{"formula": "Cs3Cu2MnBr9", "sg": "P-3m1", "xc": "r2SCAN+U+rVV10", "formation energy relative to the convex hull [meV per atom]": 32, "electronic DOS g(EF) [per eV per atom]": 0.19, "Sommerfeld parameter γ from the bare DOS at EF [mJ/(mol K²)]": 6.6, "calculated density [g/cm^3]": 5.02}
{"formula": "CrB4", "sg": "Immm", "case": "-1.6% (001) biaxial strain", "xc": "PBEsol+DMFT", "Sommerfeld coefficient γ [mJ/(mol K²)]": 1.045}